{"formula": "LaSiH", "sg": "Cmcm, no. 63", "xc": "DFT-r2SCAN", "cell volume per atom [A^3/atom]": 18}
{"formula": "LiCo2AsP", "sg": "P4/mmm, no. 123", "xc": "DFT-r2SCAN", "remark": "the magnetic order is undecided", "maximum local magnetic moment [μB]": 0.16, "volume magnetization μ0M [T]": 0.05, "absolute DOS spin polarization at EF [%]": 28, "min(E_non-FM) − EFM [meV per magnetic atom]": 2}
{"formula": "GaSb (dopant: Be, doping density: 10^19.18/cm³, growth: 400 °C at anion share 0.65)", "xc": "VASP (PBEsol with hybrid band edges)", "log10 hole carrier concentration (cm-3)": 19.18, "common logarithm of the compensating charge per cubic centimetre": 13.55, "chemical-potential supersaturation [eV]": -0.0637}
{"formula": "K2LiYBi2", "sg": "Pmc21, no. 26", "xc": "r2SCAN+rVV10", "magnetization M [μ_B/atom]": 0.0}
{"formula": "Sm3Bi", "sg": "Pm-3m", "xc": "PBEsol with Hubbard-I f levels", "calculated Hubbard-I band gap, where it vanishes or is determined by a 4f level [eV]": 0.0}
{"formula": "PbNi3O6", "sg": "R3, no. 146", "xc": "r2SCAN+U", "D_calc [g/cm^3]": 7.67, "E_compound − E_competing phases [meV/atom]": 64}
{"formula": "K3Au4Te8", "sg": "P4/m, no. 83", "xc": "r2SCAN+rVV10", "D_calc [g/cm^3]": 6.42, "E_compound − E_competing phases [meV/atom]": 65, "atomisation energy per atom [eV per atom]": 2.95, "DOS at the Fermi level [per eV per atom]": 0.44}
{"formula": "SrAlGe", "sg": "P-6m2, no. 187", "case": "neutral Al-on-Ge antisite defect, 24-atom supercell, elemental reference states", "xc": "SCAN", "remark": "doubtful: it includes the strain energy of another functional's geometry", "formation energy [eV]": 0.6}
{"formula": "AuIn2", "sg": "I4/mmm, no. 139", "xc": "DFT-r2SCAN", "formation energy from the elements [eV per atom]": -0.2, "experiment": "AuIn2 (Fm-3m): formation enthalpy = -18 kcal/mol (298.15 K)"}
{"formula": "CsMoI4", "sg": "R3m, no. 160", "xc": "r2SCAN+rVV10", "magnetization M [μ_B/atom]": 0.0}
{"formula": "Ag3SBr", "sg": "R32, no. 155", "xc": "DFT-r2SCAN", "formation energy from the elements [eV per atom]": -0.2}
{"formula": "Cs2AuBr", "sg": "R-3m, no. 166", "xc": "r2SCAN+rVV10", "magnetization M [μ_B/atom]": 0.0}
{"formula": "Sn2TeSe3", "sg": "C2/m, no. 12", "xc": "r2SCAN+rVV10", "calculated Kane energy EP of the lowest direct interband transition [eV]": 0.13, "calculated energy of the absorption threshold above the fundamental gap [eV]": 0.42}
{"formula": "CuAu-ordered InGaSb2", "sg": "P-4m2, no. 115", "xc": "PET-OMAD-S (machine-learned potential)", "shear modulus (VRH average) [GPa]": 22.58, "E_VRH [GPa]": 57.50, "largest normal-mode wavenumber at the simulation cell's Brillouin-zone center [cm⁻¹]": 198.8, "mixing enthalpy with respect to F-43m GaSb and F-43m InSb [meV/atom]": 14.14, "VRH Poisson's ratio": 0.273, "longitudinal wave speed cL in a polycrystal [km/s]": 3.583}
{"formula": "CaLa3", "sg": "Pm-3m, no. 221", "xc": "r2SCAN+rVV10", "magnetization M [μ_B/atom]": 0.0}
{"formula": "BaSrHfTiO6", "sg": "Pmmm", "case": "+1.5% uniaxial strain along [001], other dimensions held", "xc": "DFT-PBEsol", "remark": "doubtful", "direction-averaged hole mass mh (harmonic mean) [mₑ]": 1.251}
{"formula": "MgCuP", "sg": "P-62m, no. 189", "xc": "DFT-r2SCAN", "DOS near EF (about ±0.2 eV) [states/eV per atom]": 0.013}
{"formula": "TiMo2", "sg": "I4/mmm", "xc": "EAM (force field)", "wavenumber of the lowest-lying optical phonon at the Brillouin zone centre (negative if imaginary) [cm⁻¹]": 177.9}
{"formula": "HgTiO3", "sg": "R3c, no. 161", "xc": "DD-r2SCANH with spin-orbit coupling", "DD-r²SCANH Eg(min. direct) − Eg(fundamental) [eV]": 0.00}
{"formula": "CaCdBr4", "sg": "P2/m, no. 10", "case": "isolated sheet, 2-layer", "xc": "PBE+D3(BJ)", "cleavage energy Ecl [J m⁻²]": 0.2}
{"formula": "PrW4C4", "sg": "I4/m", "xc": "DFT-r2SCAN", "D_calc [g/cm^3]": 13.11, "DOS at the Fermi level [per eV per atom]": 0.472}
{"formula": "LiInSn2", "sg": "P43212, no. 96", "xc": "DFT-r2SCAN", "cell volume per atom [A^3/atom]": 25}
{"formula": "Pb2O(SO4)", "sg": "C2/m", "xc": "DFT-HSE06", "calculated smallest direct gap [eV]": 4.48}
{"formula": "ZnSe", "case": "+1.5% biaxial strain parallel to (001), zero out-of-plane strain", "xc": "AM05", "direction-averaged hole mass mh (harmonic mean) [mₑ]": 0.225, "strain energy [meV/atom]": 3.953, "average in-plane stress (σxx + σyy)/2 (tensile > 0) [GPa]": 1.755, "experiment": "unstrained ZnSe (zincblende, F-43m): hole mass = 0.6 m_e"}
{"formula": "Ba3MnN3", "sg": "P63/m, no. 176", "xc": "PBEsol+DMFT at 600 K, paramagnetic", "DMFT mass enhancement": 2.4, "coefficient of the T-linear electronic heat capacity per formula unit in DMFT [mJ/(mol K²)]": 27.5, "instantaneous local moment (DFT+DMFT) [μB]": 2.06, "local magnetic moment at long times in dynamical mean-field theory [μB]": 1.2, "DMFT bandgap Eg in the PM phase [eV]": 0.0}
{"formula": "RuRhCuSn", "sg": "F-43m", "xc": "DFT-PBEsol", "formation energy from the elements [eV per atom]": -0.1}
{"formula": "KNaCeTeO6", "sg": "R3, no. 146", "xc": "r2SCAN+rVV10", "magnetization M [μ_B/atom]": 0.0}
{"formula": "CsTiBr4", "sg": "Cmcm, no. 63", "xc": "r2SCAN+rVV10", "D_calc [g/cm^3]": 4.06, "E_compound − E_competing phases [meV/atom]": 106, "atomisation energy per atom [eV per atom]": 3.54}
{"formula": "Cs2MgCrCl6", "sg": "C2/m, no. 12", "xc": "r2SCAN+rVV10", "maximum local magnetic moment [μB]": 3.42, "volume magnetization μ0M [T]": 0.00, "min(E_non-FM) − EFM [meV per magnetic atom]": -1}
{"formula": "Zr4PdZn", "sg": "Cmmm, no. 65", "case": "wavelength: 633, thickness: 10", "xc": "DFT-PBE", "mean absorption cross section per unit volume of a small sphere in water at wavelengths from 700 to 1350 nm [μm² per μm³]": 4.0, "imaginary part of the interband dielectric function averaged over 800–2500 nm": 46.4}
{"formula": "WSe2–20% WS2 solid solution with 10^20.7 cm⁻³ Nb doping, grown at 1100 °C (anion share 0.8)", "xc": "VASP (PBEsol with hybrid band edges)", "log10 hole carrier concentration (cm-3)": 20.70, "acceptor level measured from the valence-band edge [eV]": 0.149, "chemical-potential supersaturation [eV]": -0.0232}
{"formula": "Ca3Fe5O12", "sg": "R3, no. 146", "xc": "r2SCAN+U", "D_calc [g/cm^3]": 4.58, "E_compound − E_competing phases [meV/atom]": 63, "DOS at the Fermi level [per eV per atom]": 0.12}